C2/m Nb6C5(110)/Cmcm Ta3N5(001) / r2SCAN+rVV10 / shortest distance across: 2.08 Å / interface dipole: 0.03 eV
Fm-3m LaSe(100)/P-4m2 InGaAs2(100) [zincblende (110)] / r2SCAN+rVV10 / shortest distance across: 2.98 Å / interface dipole: -2.21 eV